DFT results

[r2SCAN] Na2GaF5 [#63]: unit-cell volume = 457.9 Å³, number of formula units Z = 4
[r2SCAN] Pd2GaSb [#14]: unit-cell volume = 286.4 Å³, number of formula units Z = 4, volume per atom = 17.90 Å³